Task: estimate the r²SCAN result for K2CeSi6O15 (C2/c).
Answer: bulk over shear modulus 2.34, longitudinal sound speed 4.84 km/s, transverse sound speed 2.52 km/s, mean sound speed 2.82 km/s, Debye temperature 348 K and minimum lattice thermal conductivity 0.94 W/(m K)

Task: estimate the r²SCAN result for La2Ru3Si (R-3m) (remark: metallic, and in good metals electrons carry most of the heat).
Answer: bulk over shear modulus 3.75, longitudinal sound speed 4.55 km/s, transverse sound speed 2.02 km/s, mean sound speed 2.28 km/s, Debye temperature 257 K and minimum lattice thermal conductivity 0.68 W/(m K)

Task: estimate the r²SCAN result for Ta2NiGe (P-1) (remark: metallic, and in good metals electrons carry most of the heat).
Answer: bulk over shear modulus 2.43, longitudinal sound speed 4.96 km/s, transverse sound speed 2.56 km/s, mean sound speed 2.87 km/s, Debye temperature 345 K and minimum lattice thermal conductivity 0.92 W/(m K)

Task: estimate the r²SCAN result for BaIrPd2In4 (R-3m) (remark: metallic, and in good metals electrons carry most of the heat).
Answer: bulk over shear modulus 2.27, longitudinal sound speed 3.49 km/s, transverse sound speed 1.84 km/s, mean sound speed 2.06 km/s, Debye temperature 215 K and minimum lattice thermal conductivity 0.49 W/(m K)

Task: estimate the r2SCAN+rVV10 result for SbAs3Te6 (P21/m).
Answer: bulk over shear modulus 2.84, longitudinal sound speed 2.48 km/s, transverse sound speed 1.21 km/s, mean sound speed 1.36 km/s, Debye temperature 129 K and minimum lattice thermal conductivity 0.28 W/(m K)

Task: estimate the r²SCAN result for Ca8Mg2Ir (C2/m) (remark: metallic, and in good metals electrons carry most of the heat).
Answer: bulk over shear modulus 2.32, longitudinal sound speed 3.89 km/s, transverse sound speed 2.04 km/s, mean sound speed 2.28 km/s, Debye temperature 210 K and minimum lattice thermal conductivity 0.42 W/(m K)

Task: estimate the r²SCAN result for Mg2PtZn (Cmcm) (remark: metallic, and in good metals electrons carry most of the heat).
Answer: bulk over shear modulus 2.23, longitudinal sound speed 4.21 km/s, transverse sound speed 2.23 km/s, mean sound speed 2.49 km/s, Debye temperature 289 K and minimum lattice thermal conductivity 0.73 W/(m K)